MgF2 (Pbcn), F vacancy / r2SCAN with HSE06 band edges / full width at half maximum of the emission band at 300 K for hole capture at charge 0 0.89 eV
Sn<sub>2</sub>O(CN<sub>2</sub>) (Pccn), Si<sub>N</sub> center / r2SCAN with HSE06 band edges / free-to-bound emission linewidth at 300 K (electron capture in charge state 0) 0.45 eV
L-Mg<sub>2</sub>NF, N<sub>F</sub> center / r2SCAN with HSE06 band edges / full width at half maximum of the emission band at 300 K for hole capture at charge -2 0.55 eV
chalcopyrite ZnSiAs<sub>2</sub>, P<sub>Si</sub> center / r2SCAN with HSE06 band edges / full width at half maximum of the emission band at 300 K for hole capture at charge 0 0.24 eV
Sr2Pt(OH)8 (P21/c), Li on Sr's site / r2SCAN with HSE06 band edges (remark: further charges may be stable) / free-to-bound emission linewidth at 300 K (electron capture in charge state 0) 0.79 eV
La2TiO5 (Pnma), Ti on La's site, site 4c at 0.1 0.25 0.22 / r2SCAN with HSE06 band edges / full width at half maximum of the emission band at 300 K for hole capture at charge 0 0.69 eV
CsTmZnTe<sub>3</sub> (Cmcm), Mg<sub>Tm</sub> center / r2SCAN+rVV10 with HSE06 band edges (remark: further charges may be stable) / free-to-bound emission linewidth at 300 K (electron capture in charge state 0) 0.47 eV
double perovskite La<sub>2</sub>MgGeO<sub>6</sub>, V<sub>Mg</sub> center / r2SCAN with HSE06 band edges (remark: further charges may be stable) / free-to-bound emission linewidth at 300 K (electron capture in charge state +2) 1.15 eV
BaY<sub>2</sub>Si<sub>2</sub>O<sub>7</sub>F<sub>2</sub> (P-1), V<sub>Si</sub> center, Wyck. 2i, x/a = 0.27, y/b = 0.93, z/c = 0.22 / r2SCAN with HSE06 band edges (remark: further charges may be stable) / full width at half maximum of the emission band at 300 K for hole capture at charge -4 0.61 eV
PbAs2O6 (P-31m), interstitial Pb / r2SCAN with HSE06 band edges (remark: further charges may be stable) / full width at half maximum of the emission band at 300 K for hole capture at charge +1 0.53 eV
BeSnAsP (I212121), Sn vacancy / r2SCAN with HSE06 band edges / free-to-bound emission linewidth at 300 K (electron capture in charge state +1) 0.29 eV
1T-SnSe<sub>2</sub>, V<sub>Se</sub> center / r2SCAN+rVV10 with HSE06 band edges (remark: further charges may be stable) / full width at half maximum of the emission band at 300 K for hole capture at charge +1 0.29 eV
V<sub>2</sub>O<sub>3</sub>(SeO<sub>3</sub>)<sub>2</sub> (P2<sub>1</sub>/c), F<sub>O</sub> center, on the 4e position, fractional coordinates 0.06, 0.54, 0.84 / r2SCAN+rVV10 with HSE06 band edges (remark: further charges may be stable) / full width at half maximum of the emission band at 300 K for hole capture at charge 0 0.58 eV
bixbyite In<sub>2</sub>O<sub>3</sub>, Se<sub>O</sub> center / r2SCAN with HSE06 band edges (remark: further charges may be stable) / full width at half maximum of the emission band at 300 K for hole capture at charge 0 0.48 eV
Mg<sub>2</sub>SnSiP<sub>4</sub> (I-4), O<sub>P</sub> center / r2SCAN with HSE06 band edges / full width at half maximum of the emission band at 300 K for hole capture at charge -1 0.36 eV
CdZn7Se8 (F-43m), Fe on Zn's site, site 24g at 0.0 0.25 0.25 / r2SCAN with HSE06 band edges / free-to-bound emission linewidth at 300 K (electron capture in charge state +1) 0.25 eV
Mg<sub>6</sub>GeO<sub>8</sub> (Fm-3m), Li<sub>Mg</sub> center / r2SCAN with HSE06 band edges (remark: further charges may be stable) / free-to-bound emission linewidth at 300 K (electron capture in charge state 0) 0.77 eV
rhombohedral LaAlO3 (R-3c), Mg on La's site / r2SCAN with HSE06 band edges / free-to-bound emission linewidth at 300 K (electron capture in charge state 0) 0.62 eV
ordered Ga<sub>0.5</sub>Al<sub>0.5</sub>P (P-4m2), V<sub>Al</sub> center / r2SCAN with HSE06 band edges (remark: further charges may be stable) / full width at half maximum of the emission band at 300 K for hole capture at charge 0 0.32 eV
GaTeCl (Pnnm), V<sub>Te</sub> center / r2SCAN+rVV10 with HSE06 band edges (remark: further charges may be stable) / free-to-bound emission linewidth at 300 K (electron capture in charge state +2) 0.52 eV
schafarzikite-type MgSb<sub>2</sub>O<sub>4</sub>, Te<sub>Sb</sub> center / r2SCAN with HSE06 band edges / full width at half maximum of the emission band at 300 K for hole capture at charge 0 0.59 eV
Mg<sub>2</sub>Al<sub>2</sub>Se<sub>5</sub> (P-3m1), V<sub>Al</sub> center / r2SCAN+rVV10 with HSE06 band edges / full width at half maximum of the emission band at 300 K for hole capture at charge -3 0.29 eV
YAG (Y<sub>3</sub>Al<sub>5</sub>O<sub>12</sub>), Mg<sub>Al</sub> center, Wyckoff position 16a (0, 0, 0) / r2SCAN with HSE06 band edges / free-to-bound emission linewidth at 300 K (electron capture in charge state 0) 0.69 eV
Cu<sub>10</sub>Te<sub>4</sub>S<sub>13</sub> (Cm), Cu<sub>i</sub> center / r2SCAN with HSE06 band edges / full width at half maximum of the emission band at 300 K for hole capture at charge 0 0.30 eV